Computed values

Crystal, Symmetry, Functional, Result
TlCoAlF6, P321, PBE+U, unit cell volume (27 atoms) 380.4 Å³; volume per atom 14.09 Å³
HfMnIr2, No. 225, DFT (PBEsol), unit cell volume 247.4 Å³; number of atoms in the cell 16; volume per atom 15.46 Å³
Li2Ta2Se3S, No. 156, MS-B86bl, cell volume 140.1 Å³; number of formula units Z 1
ZrSn2Se4Te2, No. 156, DFT-LDA, conventional cell volume (9 atoms) 236.2 Å³
anti-CdCl2-type Cs2O, No. 166, r²SCAN+rVV10, unit-cell volume (hexagonal axes) 287.1 Å³; number of atoms in the cell 9
GaSc2N3, No. 156, DFT (PBEsol), unit-cell volume 79.79 Å³; number of atoms in the cell 6
Mg2STe, P3m1, r2SCAN meta-GGA, conventional cell volume (4 atoms) 111.0 Å³
Sn2GePb, No. 12, DFT (PBEsol), unit cell volume 529.8 Å³; number of atoms in the cell 16